{"compound": "SrAu9Zn3", "space_group": "C2/m", "method": "r2SCAN", "DOS at the Fermi level [per eV per atom]": 0.29}
{"compound": "RbCuO2(010) surface", "space_group": "Cmcm", "system": "Rb-terminated, with 2 O beneath", "method": "r2SCAN", "outward displacement of the outermost Rb atoms relative to the slab centre [Å]": -0.16}
{"compound": "Ba4Bi3ZnO12", "space_group": "Im-3m", "method": "r2SCAN", "K_0 [GPa]": 122}
{"compound": "HgGeS", "space_group": "P3m1", "system": "+1.2% biaxial strain in the (0001) plane", "method": "LDA (VWN)", "calculated band gap [eV]": 0.34}
{"compound": "NaBaCuF6", "space_group": "P312", "method": "r2SCAN", "m* of holes parallel to the (001) plane [mₑ]": 24}
{"compound": "CuMg2InSe4(11-1) surface", "space_group": "Cm", "method": "r2SCAN+rVV10", "surface energy [J m-2]": 0.54}
{"compound": "Ta2Sb2SO", "space_group": "P-1", "method": "MACE-MPA-0 (machine-learned potential)", "K_0 [GPa]": 58}
{"compound": "Rb2CuCl3F", "space_group": "Amm2", "method": "r2SCAN+U+rVV10", "electric field gradient V_zz at Rb [×10²¹ V/m²]": 2.52, "asymmetry parameter η of the Rb EFG tensor": 0.05, "magnitude of C_Q(Rb) [MHz]": 8.13, "highest pure quadrupole resonance frequency of rubidium [MHz]": 4.07, "electric field gradient V_zz at Cu [×10²¹ V/m²]": -7.53, "asymmetry parameter η of the Cu EFG tensor": 0.31}
{"compound": "TbFeC2", "space_group": "Amm2", "method": "r2SCAN", "cell volume per atom [Å^3/atom]": 12.5}
{"compound": "CsZn4N2As", "space_group": "P4/mmm", "method": "r2SCAN", "cell volume per atom [Å^3/atom]": 17.5}
{"compound": "Hf2ZrNi4P4", "space_group": "I-42m", "method": "r2SCAN", "D_calc [g/cm3]": 8.244, "mean distance to the closest neighbouring atom [Å]": 2.357, "length of lattice vector a [Å]": 5.456, "cell parameter along the c axis [Å]": 10.92, "average nearest-neighbor distance at the 4-coordinate P site [Å]": 2.355}
{"compound": "Be2TeSe", "space_group": "I-42d", "system": "N on the Te site, at the chemical potential limit most favorable to the defect", "method": "r2SCAN with HSE06 band edges", "defect formation enthalpy with the Fermi energy at midgap [eV]": 1.69}
{"compound": "MnZn2As2", "space_group": "R-3m", "system": "u: 5.4, double counting: fixed, bands: r2scan, kelvin: 600", "method": "r2SCAN+DMFT at 600 K with U = 5.4 eV and a fixed double counting, paramagnetic", "E_g (DMFT, paramagnetic) [eV]": 0.0, "largest long-time local moment (z component, paramagnetic DMFT) [μ_B]": 4.32, "largest instantaneous local magnetic moment along one axis from DMFT [μ_B]": 4.38}
{"compound": "Cs3PS4", "space_group": "I-43m", "method": "PBEsol", "direction-averaged hole mass m_h (harmonic mean) [mₑ]": 2.108}
{"compound": "LaAuO2", "space_group": "R-3m", "method": "r2SCAN", "modulus of rigidity (G) [GPa]": 20, "tensile modulus [GPa]": 55}
{"compound": "Ca(OH)2 on Mo0.75W0.25S2", "method": "r2SCAN+rVV10 with HSE06 band edges", "conduction band offset of Ca(OH)2 with respect to Mo0.75W0.25S2 [eV]": 3.08}